Simulation summary

With PET-OMAD-S (machine-learned potential), we obtain for SnGe₂C in #160 a cell volume V (hexagonal axes) of 229.4 Å³ and a number of formula units Z of 3.

Calculations on SrPtAu₄ in #187 with GGA-PBEsol yield a unit-cell volume of 121.0 Å³ and a number of atoms in the cell of 6.